DFT-PBEsol run on PbSnSe3 in Amm2, No. 38 finished: unit cell volume (10 atoms) = 305.1 Å³
DFT-r2SCAN run on LaAuSn3 in I4mm finished: unit cell volume (10 atoms) = 271.1 Å³